Sn2Pd2ZrSc (#160), 119Sn Mössbauer spectrum by DFT (r2SCAN) -> average Mössbauer isomer shift (IS) referenced to CaSnO3 or SnO2 1.62 mm/s
Sn3IrLa4 (#25), 119Sn Mössbauer spectrum by DFT (r2SCAN) -> average Mössbauer isomer shift (IS) referenced to CaSnO3 or SnO2 1.94 mm/s
ordered Nb5Sn1.5Ge1.5 (#42), 119Sn Mössbauer spectrum by DFT (r2SCAN) -> average Mössbauer isomer shift (IS) referenced to CaSnO3 or SnO2 1.55 mm/s
Sn5Co3Y2 (#36), 119Sn Mössbauer spectrum by DFT (r2SCAN) -> average Mössbauer isomer shift (IS) referenced to CaSnO3 or SnO2 1.82 mm/s
Sn5As4S (I4/mmm), 119Sn Mössbauer spectrum by DFT (r2SCAN) -> average Mössbauer isomer shift (IS) referenced to CaSnO3 or SnO2 2.77 mm/s
Sn4Ba5 (#12), 119Sn Mössbauer spectrum by DFT (r2SCAN) -> average Mössbauer isomer shift (IS) referenced to CaSnO3 or SnO2 2.00 mm/s
Sn3PdY (#65), 119Sn Mössbauer spectrum by DFT (r2SCAN) -> average Mössbauer isomer shift (IS) referenced to CaSnO3 or SnO2 1.87 mm/s
Sn2SiSe4 (P21/m), 119Sn Mössbauer spectrum by r²SCAN+rVV10 -> average Mössbauer isomer shift (IS) referenced to CaSnO3 or SnO2 3.61 mm/s
Sn2ZnBa2 (#12), 119Sn Mössbauer spectrum by DFT (r2SCAN) -> average Mössbauer isomer shift (IS) referenced to CaSnO3 or SnO2 1.97 mm/s